DFT results

Calculations on B2 LiTl(100) covered by tetragonal MoSi$_2$(001) with r²SCAN+rVV10 yield a work per unit area to separate the interface into two free surfaces of 1.65 J/m^2, a shortest interatomic distance across the interface of 2.42 Å and a work function difference (MoSi$_2$ minus LiTl) of 1.85 eV. With r²SCAN+rVV10, we obtain for F-43m NiMnSb(110) on I-42d AgGaSe2(101) (remark: this method failed a lab check: work of separation) a work per unit area to separate the interface into two free surfaces of 1.13 J/m^2. With r²SCAN+rVV10, we obtain for B1 LiF(100) covered by cubic GaAs(100) a work per unit area to separate the interface into two free surfaces of 0.342 J/m^2, a shortest interatomic distance across the interface of 2.27 Å and a potential step due to the interface dipole of 1.33 eV. With r²SCAN+rVV10, we obtain for hexagonal VP(10$\bar{1}$0) covered by tetragonal Hf$_2$Si(101) a work per unit area to separate the interface into two free surfaces of 2.99 J/m^2, a shortest interatomic distance across the interface of 2.34 Å and a work function difference (Hf$_2$Si minus VP) of -1.44 eV. With r²SCAN+rVV10, we obtain for fcc Cu(110) covered by monoclinic Co$_2$Al$_9$(101), lattice match 4 a work per unit area to separate the interface into two free surfaces of 3.21 J/m^2, a shortest interatomic distance across the interface of 2.27 Å and a work function difference (Co$_2$Al$_9$ minus Cu) of -0.353 eV. With r²SCAN+rVV10, we obtain for hexagonal Nb$_2$AlC(10$\bar{1}$0) covered by delafossite PtCoO$_2$(01$\bar{1}$2) a work per unit area to separate the interface into two free surfaces of 2.32 J/m^2, a shortest interatomic distance across the interface of 2.07 Å and a work function difference (PtCoO$_2$ minus Nb$_2$AlC) of 0.825 eV. Calculations on monoclinic Nb$_6$C$_5$(11$\bar{1}$) covered by face-centered cubic Pt(111) with r²SCAN+rVV10 yield a work per unit area to separate the interface into two free surfaces of 4.38 J/m^2, a shortest interatomic distance across the interface of 2.11 Å and a work function difference (Pt minus Nb$_6$C$_5$) of 2.24 eV. With r²SCAN+rVV10, we obtain for Pu2C3-type Y$_2$C$_3$(100) covered by orthorhombic FeAl$_3$Si$_2$(001) a work per unit area to separate the interface into two free surfaces of 2.27 J/m^2, a shortest interatomic distance across the interface of 2.08 Å and a work function difference (FeAl$_3$Si$_2$ minus Y$_2$C$_3$) of 1.79 eV. With r²SCAN+rVV10, we obtain for tetragonal InGaAs$_2$(100) [zincblende (110)] covered by cubic Fe(110) (remark: this method failed a lab check: work of separation) a work per unit area to separate the interface into two free surfaces of 2.47 J/m^2. With r²SCAN+rVV10, we obtain for orthorhombic MoO$_3$(100) covered by monoclinic SrGeO$_3$(11$\bar{1}$) a work per unit area to separate the interface into two free surfaces of 0.288 J/m^2, a shortest interatomic distance across the interface of 2.59 Å and a potential step due to the interface dipole of -0.213 eV. With r²SCAN+rVV10, we obtain for Pt3Sn(111) on MgSiN2(100) (β-NaFeO2 structure) (remark: this method failed its lab check) a reversible work per unit area to separate the interface into two free surfaces of 2.23 J/m^2 and a min(W$_{sep}$, 2γ_metal) of 2.23 J/m^2. With r²SCAN+rVV10, we obtain for B2 PrHg(111) covered by tetragonal FePt(101) a work per unit area to separate the interface into two free surfaces of 2.70 J/m^2, a shortest interatomic distance across the interface of 2.50 Å and a work function difference (FePt minus PrHg) of 2.19 eV. Calculations on cubic NaBr(100) covered by cubic CsF(100) with r²SCAN+rVV10 yield a work per unit area to separate the interface into two free surfaces of 0.279 J/m^2, a shortest interatomic distance across the interface of 2.57 Å and a potential step due to the interface dipole of -2.92 eV. Calculations on C-type Lu$_2$Si$_2$O$_7$(010) covered by rock-salt ThGe(100) with r²SCAN+rVV10 (remark: this method failed a lab check: work of separation) yield a work per unit area to separate the interface into two free surfaces of 1.57 J/m^2. With r²SCAN+rVV10, we obtain for emplectite BiCuS$_2$(001) covered by hexagonal Ti(10$\bar{1}$0) (remark: this method failed a lab check: work of separation) a work per unit area to separate the interface into two free surfaces of 3.74 J/m^2. With r²SCAN+rVV10, we obtain for rhombohedral RbLuSe$_2$(0001) covered by L-Mg$_2$NF(101) a work per unit area to separate the interface into two free surfaces of 0.196 J/m^2, a shortest interatomic distance across the interface of 2.92 Å and a potential step due to the interface dipole of 0.433 eV. Calculations on R-3m RbHoSe2(11-20) on Pnnm InS(010), fit 2 with r²SCAN+rVV10 yield a work per unit area to separate the interface into two free surfaces of 0.556 J/m^2, a shortest interatomic distance across the interface of 2.67 Å and a potential step due to the interface dipole of -1.59 eV. Calculations on cubic GaSb(110) covered by tetragonal ZnGeP$_2$(110) with r²SCAN+rVV10 yield a work per unit area to separate the interface into two free surfaces of 0.903 J/m^2, a shortest interatomic distance across the interface of 2.42 Å and a potential step due to the interface dipole of 0.476 eV. With r²SCAN+rVV10, we obtain for the Li$_3$PO$_4$(010)–Au(001) interface (remark: this method failed a lab check: a work of adhesion's change between two substrates) a reversible work per unit area to separate the interface into two free surfaces of 0.580 J/m^2, a min(W$_{sep}$, 2γ_metal) of 0.583 J/m^2 and an equilibrium wetting angle θ$_{eq}$ of 126 degrees. Calculations on cubic CdTe(110) covered by tetragonal InGaSb$_2$(100) [zincblende (110)] with r²SCAN+rVV10 yield a work per unit area to separate the interface into two free surfaces of 0.917 J/m^2, a shortest interatomic distance across the interface of 2.71 Å and a potential step due to the interface dipole of -0.0372 eV. With r²SCAN+rVV10, we obtain for orthorhombic SiS$_2$(100) covered by tetragonal FeF$_2$(101) a work per unit area to separate the interface into two free surfaces of 0.24 J/m^2, a shortest interatomic distance across the interface of 2.69 Å and a potential step due to the interface dipole of 0.82 eV. With r²SCAN+rVV10, we obtain for Cu(001) on TaSi2(0001) (C40 structure) a reversible work per unit area to separate the interface into two free surfaces of 3.71 J/m^2, a min(W$_{sep}$, 2γ_metal) of 3.71 J/m^2, an equilibrium wetting angle θ$_{eq}$ of 33 degrees and an interfacial spacing d of 1.87 Å. With r²SCAN+rVV10, we obtain for cubic Si(111) covered by calcium ferrite-type SrIn$_2$O$_4$(100), lattice match 2 a work per unit area to separate the interface into two free surfaces of 3.05 J/m^2, a shortest interatomic distance across the interface of 1.63 Å and a potential step due to the interface dipole of -0.906 eV. Calculations on cubic LuPd(110) covered by orthorhombic WP$_2$(010) with r²SCAN+rVV10 yield a work per unit area to separate the interface into two free surfaces of 2.24 J/m^2, a shortest interatomic distance across the interface of 2.36 Å and a work function difference (WP$_2$ minus LuPd) of 1.41 eV.